DFT results

* baddeleyite (ZrO₂), Al_Zr-C_O associate: HSE (remark: the host may rearrange around Al_Zr–C_O(+5); Al_Zr–C_O(+5) may not be converged; C_O(+6) may not be converged) complex binding energy (Al_Zr¹⁻ + C_O⁶⁺ → (Al_Zr-C_O)⁵⁺, energy cost of separating the pair) 2.76 eV
* orthorhombic CP₂OSe₂ [P2₁2₁2₁, No. 19]: Hartree-Fock median energy of optical excitations 10.76 eV
* cubic ZnCoCr₄O₈ [F-43m, No. 216]: r2SCAN+U volume 10 Å3/atom
* monoclinic Nb₂O₅ [C2, No. 5], hole carriers: HSE06 + SOC maximum PF/τ at 300 K 8.0 ×10¹⁰ W/(m K² s), maximum PF/τ at 600 K 27 ×10¹⁰ W/(m K² s), maximum PF/τ at 900 K 49 ×10¹⁰ W/(m K² s)
* hexagonal HfTiCAs [P6₃mc, No. 186]: r²SCAN Fermi-level DOS including spin-orbit effects 0.62 per eV per atom
* orthorhombic YCoSn₂ [Cmcm, No. 63], 119Sn Mössbauer spectrum: r²SCAN Sn isomer shift δ (vs. CaSnO₃ or SnO₂) 1.82 mm/s, Sn quadrupole splitting -1.29 mm/s, electric field gradient V_zz at Sn 15.1 ×10²¹ V/m²
* orthorhombic NbMo₆Cr [Amm2, No. 38]: r²SCAN ħω_p 6.11 eV, rms band velocity at the Fermi level 7.18 ×10⁵ m/s, ρ_0λ product 10.2 ×10⁻¹⁶ Ω m², lowest plasma frequency ω_p 6.02 eV, ħω_p (max) 6.25 eV, best-axis ρλ 9.92 ×10⁻¹⁶ Ω m²
* rhombohedral Rh₃PtZn₄ [R-3m, No. 166]: r²SCAN ε′(633 nm) -1.2, imaginary part of the relative permittivity at 633 nm 17